First-principles data

With DFT-r2SCAN, we obtain for CaZrTaIr2 (I-4m2) a C11 of 205 GPa, a C12 of 124 GPa, a C13 of 112 GPa, a C33 of 208 GPa, a C44 of 37.4 GPa and a C66 of 72.9 GPa.
With r²SCAN+rVV10, we obtain for C₃₀H₂₆MnN₄O₄S₂ (No. 2) a computed energy band gap of 1.02 eV.
With r²SCAN+rVV10, we obtain for SrBi₂O₄ (No. 166) an energy above the convex hull of 72 meV/atom, a cohesive energy of 4.47 eV per atom, a density of 7.08 g cm⁻³ and an E_form (SOC) of -1.727 eV per atom. Experiment gives SrBi2O4 (C2/m) a density of 7.392 g/cm³ (from XRD lattice parameters).
Calculations on Na2SrThCl8 (P2/m) with DFT-HSE06 yield a computed smallest valence-to-conduction band separation at the same k-point of 5.22 eV, a computed fundamental gap including spin–orbit effects of 5.21 eV and a computed direct gap E_g,dir with spin-orbit coupling included of 5.21 eV.
Calculations on ordered Sn₀.₅Si₀.₅O₂ (No. 149) with DFT-r2SCAN yield a hole eff. mass (directional harmonic avg.) of 1.580 m0.
Calculations on La₂ScN₃ (No. 12) with DFT-r2SCAN yield a density of 6.19 g cm⁻³ and a cohesive energy of 6.05 eV per atom.
Calculations on inverse trirutile Cr2WO6 (P42/mnm) with r²SCAN+U shifted to the HSE06 gap yield a long-wavelength refractive index of 2.39, an optical dielectric constant of 5.70, a refractive index at 589 nm of 2.51, a static electronic birefringence of 0.114, a refractive-index anisotropy at 589 nm of 0.121 and a V_d of 15.
With r²SCAN+rVV10 with HSE06 band edges, we obtain for a Mg-on-Ge substitution in α-germanium telluride (No. 160) (in the growth regime where the defect forms most readily) a formation energy (E_F = E_g/2) of 0.36 eV.
With r²SCAN+rVV10, we obtain for I4/mcm FeSn2(101) on I4/mmm MoSi2(101) an ideal work of separation (W_sep) of 2.13 J m-2, a shortest interatomic distance across the interface of 2.29 Å and a CPD of -0.82 eV.
Calculations on a Cl-on-S substitution in strontium thiocyanate (No. 15) with r²SCAN with HSE06 band edges yield a ZPL position for electron capture by a center of charge +1 of 3.10 eV and a classical nonradiative multiphonon (NMP) barrier for electron capture in charge state +1 of 0.04 eV.
Calculations on K₃CmSi₂O₇ (No. 194) with DFT-r2SCAN yield an effective mass of electrons of 0.57 m0.
With r²SCAN+rVV10 with HSE06 band edges, we obtain for β-TeO₃(11-20) grown on tetragonal MnO₂(100) a valence band lineup (TeO₃ measured from MnO₂) of -1.53 eV and a conduction band lineup (TeO₃ measured from MnO₂) of -0.160 eV.